First-principles data

crystal; symmetry; functional; calculated bandgap energy [eV]; observed
half-Heusler NiSnZr; F-43m; DFT-HSE06; 0.6; band gap = 0.66 eV (half-Heusler, single crystal, ARPES)
ordered Ba0.2Sr0.6Ca0.2Te; Cm; DFT-PBEsol; 1.5; -